DFT results

Within HSE06, AlGeSi2Te (R-3m) is found to have a HSE06 conduction-band complexity factor of 7.3, a smallest principal electron effective mass (HSE06) of 0.37 m_0, a HSE06 electron effective mass along the heaviest direction of 0.92 m_0, a minimum vertical separation between the two lowest conduction bands near the CBM (HSE06) of 0.02 eV, an assured N_v*K* for electrons (HSE06) of 7.3 and an assured DOS mass m_d* for electrons from HSE06 of 1.74 m_0.
CuAuSb (P4/nmm) was studied in r²SCAN, where its bulk elastic modulus equals 103 GPa.
Pd3BiSb (C2/m) was studied in r²SCAN, where its imaginary part of the interband dielectric function at 3 eV equals 10 and its imaginary part of the interband dielectric function at 5 eV equals 8.2.
a-Al2O3-TiO2-SrO (37.7 mol% TiO2 and 17.4 mol% SrO, balance Al2O3) was studied in r²SCAN (remark: a learned potential made the glass), where its static dielectric constant ε_0 equals 13.4.
NaLiUS3 (P21/m) was studied in HSE06, where its calculated direct band gap equals 2.57 eV.
Ce5Si3 (P6_3/mcm) was studied in r²SCAN, where its Si local moment equals -0.10 μ_B.
Within r²SCAN, Ti6In2Si (P-62m) (remark: metallic, and in good metals electrons carry most of the heat) is found to have a bulk-to-shear modulus ratio of 2.07, a longitudinal wave speed c_L of 5.57 km s⁻¹, a transverse speed of sound of 3.02 km s⁻¹, an average elastic wave velocity v_m of 3.37 km s⁻¹, a T_Debye of 382 K and a κ_min of 0.94 W/m-K.
Heusler VNi2Al was studied in PBEsol, where its N(E) within ~0.2 eV of E_F equals 0.959 states/eV per atom, its average Fermi velocity equals 2.304 10⁵ m/s, its VRH shear modulus G equals 61.14 GPa, its Hill-averaged Young's modulus equals 166.4 GPa, its elastic modulus C11 equals 227.4 GPa and its elastic modulus C12 equals 185.4 GPa.
Mg2NiRhP2 (Ibam) was studied in r²SCAN, where its ρ × λ (worst axis) equals 29.0 ×10⁻¹⁶ Ω m².
Within r²SCAN, bismuth germanate (I-43d) is found to have a bulk elastic modulus of 57 GPa.
Within r²SCAN+rVV10 shifted to the HSE06 gap, TlInThCl6 (P-31c) is found to have an ordinary refractive index at 589 nm of 1.91 and a refractive index at 589 nm for light polarized along c of 1.83.
Sr4AgTa3O12 (P2_1/c) was studied in HSE06, where its calculated SOC-corrected band gap equals 2.28 eV.